DFT results

- Na5LiS6 (space group Amm2): DFT (r2SCAN) unit cell volume 515.4 Å³, number of atoms in the cell 24
- Co2MnSn (space group Fm-3m): rMS-RPBEl unit cell volume (Z = 4) 211.3 Å³, volume per atom 13.21 Å³
- Ag2CuAsO4 (space group P1, No. 1): hybrid DFT (HSE06) unit cell volume 112.8 Å³, number of formula units Z 1
- NbTiS4 (space group P-6m2, No. 187): rev-vdW-DF2 unit cell volume (6 atoms) 114.6 Å³